First-principles data

r²SCAN run on magnesium tungsten oxide (001) surface (space group P2/c, monoclinic), O termination above O finished: tensile surface stress averaged over directions = 1.3 N/m
r²SCAN run on Sc2CrC3 (space group Pbam), (010) surface, ending in C over Sc finished: tensile surface stress averaged over directions = 0.3 N/m
r²SCAN run on ScRhSi (100) surface (space group Pnma, orthorhombic), Sc termination above Rh finished: tensile surface stress averaged over directions = 0.7 N/m
r²SCAN run on LaFe2Al8 (110) surface (space group Pbam, orthorhombic), half a plane of Al termination above Al finished: tensile surface stress averaged over directions = 1.4 N/m
r²SCAN run on orthorhombic bismuth manganese trioxide (001) surface, 2 O termination above O finished: tensile surface stress averaged over directions = 1.1 N/m
r²SCAN run on B19 VPt (100) surface (space group Pmma, orthorhombic), VPt termination above VPt finished: tensile surface stress averaged over directions = 1.8 N/m
r²SCAN run on Magnéli phase Ti5O9 (001) surface, O termination above Ti2O and O finished: tensile surface stress averaged over directions = 1.7 N/m